Calculated properties

At the DFT (r2SCAN) level, Mo5W2V5 (space group No. 12) shows a colour CIELAB (L*) of 81, a colour CIELAB (a*) of 0.00, a colour CIELAB (b*) of 1 and a colour CIELAB (C*) of 1.